According to r2SCAN meta-GGA, a (0 0 1) slab of Al5CrTi2 in P4/mmm has a specific surface energy of 1.9 J/m2.